Simulation summary

Crystal; Symmetry; Method; Plasma frequency [eV]; √⟨v_F²⟩ [×10⁵ m/s]; Product of resistivity and mean free path [×10⁻¹⁶ Ω m²]; Minimum plasma frequency [eV]; Maximum plasma frequency [eV]; Resistivity–mean free path product along the best axis [×10⁻¹⁶ Ω m²]
zirconium copper arsenide (Zr2CuAs); Amm2; r2SCAN meta-GGA; 3.82; 4.29; 14.5; 3.13; 4.75; 9.07
strontium copper phosphide (Sr2Cu6P3); P-62m; r2SCAN meta-GGA; 2.66; 5.15; 40.9; 1.02; 4.37; 15.4
Y-Fe-Ga compound YFeGa5; P4/mmm; r2SCAN meta-GGA; 3.13; 5.10; 27.3; 2.94; 3.50; 22.6
vanadium antimonide (V2Sb); I4/mmm; r2SCAN meta-GGA; 2.44; 3.25; 29.5; 0.73; 2.94; 20.5
La-Cu-Ga compound La3Cu3Ga2; Cmcm; r2SCAN meta-GGA; 2.52; 2.35; 19.9; 2.29; 2.78; 16.2
vanadium manganese silicide (VMnSi); P-62m; r2SCAN meta-GGA; 1.71; 1.44; 26.9; 1.47; 2.11; 20.3
cobalt titanium sulfide (CoTi4S8); C2/m; r2SCAN meta-GGA; 2.05; 3.06; 37.3; 1.24; 2.35; 28.9
LaHfNi2; P4/mmm; r2SCAN meta-GGA; 4.99; 4.59; 9.71; 3.90; 5.45; 8.32
platinum zinc silicide (Pt6Zn5Si); Immm; r2SCAN meta-GGA; 6.44; 11.2; 13.8; 5.29; 7.74; 9.41
YNi4B2; P42/mnm; r2SCAN meta-GGA; 3.93; 3.78; 12.8; 2.70; 5.64; 6.74
Mg-Cu-In compound MgCu8In3; R3m; r2SCAN meta-GGA; 6.26; 8.10; 10.8; 6.24; 6.29; 10.8
scandium rhodium silicide (Sc5Rh4Si6); Immm; r2SCAN meta-GGA; 2.59; 3.14; 24.8; 1.48; 3.64; 13.2
Mg-Rh compound Mg5Rh2; R-3m; r2SCAN meta-GGA; 4.86; 7.96; 16.8; 4.28; 5.13; 15.4
La-Ta-Ru compound LaTaRu2; P4/mmm; r2SCAN meta-GGA; 5.03; 4.80; 10.7; 4.77; 5.16; 9.32
strontium lanthanum germanide (SrLaGe2); Pmc2_1; r2SCAN meta-GGA; 2.46; 3.54; 31.8; 1.71; 3.50; 17.5
Ca-Ga-Al compound Ca8Ga2Al; Immm; r2SCAN meta-GGA; 1.82; 3.60; 56.6; 1.53; 2.14; 38.1